At the r²SCAN+rVV10 level, orthorhombic GeLi2Mg4Pd4Sb3 [Cmm2] shows a net moment of 0.00 μB/formula unit. At the DFT-r2SCAN level, cubic Au3NbTe4 [P-43m] shows a net moment per formula unit of 0.00 μB. According to r²SCAN+rVV10, Rb7Na3Er4(IO3)F21 [R3] (remark: 4f moments left out) has a magnetic moment of 0.00 μB/formula unit. According to DFT-r2SCAN, orthorhombic Co2MoN3 [Imm2] has a magnetic moment per formula unit of 0.00 μB. At the DFT-r2SCAN level, rhombohedral Al6Ca3MgO12 [R3m] shows a total magnetic moment per formula unit of 0.00 μB. According to DFT-r2SCAN, monoclinic Lu2O5Sr2 [P2_1/m] has a magnetic moment of 0.00 μB per formula unit. At the DFT (LDA) level, monoclinic Co4Fe6NiPd [C2/m] (remark: another spin order may be lower) shows a net magnetic moment of 23.41 μB per formula unit. At the r²SCAN+U level, monoclinic H2K2Mn3O10V2 [C2/m] shows a total magnetic moment of 0.00 μB/formula unit. According to DFT-r2SCAN, La4Nb6O19 [I23] (remark: the magnetic order is undecided) has a magnetic moment of 2.00 μB/formula unit. At the r²SCAN+rVV10 level, tetragonal Cl4Cu2Pd [P4/mcc] shows a total magnetic moment of 0.00 μB per formula unit. At the vdW-DF-cx level, rhombohedral CoIr [R-3m] (remark: not the ground state) shows a total magnetic moment per formula unit of 1.33 μB. According to r²SCAN+rVV10, Li2HgSiSe4 [P-42m] has a magnetic moment per formula unit of 0.00 μB. At the r²SCAN+rVV10 level, hexagonal BiCdCs [P6_3/mmc] shows a magnetic moment per formula unit of 0.00 μB. At the HSEsol level, orthorhombic AlO6Sb2Ti [Pmm2] (remark: another spin order may be lower) shows a net magnetic moment of 0.93 μB/formula unit. At the DFT-PBE level, hexagonal CaCdGe [P6_3mc] shows a net magnetic moment of 0.00 μB/formula unit. At the DFT-HSE06 level, Rb2PbAs2 [Ibam] shows a total magnetic moment of 0.00 μB per formula unit. According to MVS, L12 CrPd3 (remark: not the ground state) has a total magnetic moment of 3.37 μB per formula unit. At the DFT (LDA) level, tetragonal Co2Fe [I4/mmm] shows a total magnetic moment of 5.74 μB/formula unit. At the DFT-PBE level, monoclinic CoFe [C2/m] shows a M_tot per f.u. of 4.38 μB. According to DFT (LDA), orthorhombic Co2Mn3Ni7 [Pmmm] (remark: another spin order may be lower) has a net moment of 13.15 μB/formula unit. At the DFT-PBE level, hexagonal Pd2SrTl [P6_3/mmc] shows a magnetic moment of 0.00 μB/formula unit. According to DFT (LDA), C38-type AlGeMn has a total magnetic moment of 1.58 μB/formula unit. According to r²SCAN+rVV10, Si3O6I [R-3m] has a magnetic moment of 0.00 μB per formula unit. According to HSE06+D3, monoclinic Br4MnPb [P2/m] (remark: another spin order may be lower) has a net moment of 5.00 μB/formula unit. According to rev-vdW-DF2, monoclinic PtSe2Te2V [P2/m] (remark: another spin order may be lower) has a total magnetic moment of 1.47 μB per formula unit. According to DFT-r2SCAN, orthorhombic B8LaUW2 [Amm2] (remark: another spin order may be lower) has a magnetic moment of 2.13 μB/formula unit. At the DFT-r2SCAN level, tetragonal Mn5Ti2W8 [P4_2/mnm] (remark: the magnetic order is undecided) shows a total spin moment of 2.16 μB per formula unit. According to r²SCAN+U, triclinic Co2Li5MnO8 [P1] has a magnetic moment per formula unit of 0.00 μB. At the r²SCAN+rVV10 level, monoclinic AlBe6F30H4K6NNa4Tl4 [Cm] shows a total magnetic moment of 0.00 μB per formula unit. At the r²SCAN+U level, beta-O5PV [Pnma] shows a net moment per formula unit of 0.00 μB. According to DFT-r2SCAN, BaCa3Hf2O7(O2) [Pmc21] has a magnetic moment per formula unit of 0.00 μB. According to DFT-r2SCAN, monoclinic AsH2PSi2 [Pm] has a magnetic moment per formula unit of 0.00 μB.